{"formula": "Sr3GeCl2", "sg": "Immm", "xc": "r2SCAN+rVV10 shifted to the HSE06 gap", "refractive index in the long-wavelength limit": 3.09, "clamped-ion dielectric permittivity ε(∞)": 9.53, "index of refraction at 589 nm": 2.73, "double refraction at long wavelengths": 0.618, "Δn at 589 nm": 1.130, "direct absorption edge (α = 1 μm⁻¹) [eV]": 0.49}
{"formula": "BaRu2Si2", "sg": "Fddd", "xc": "r2SCAN meta-GGA", "heat of formation [eV/atom]": -0.72}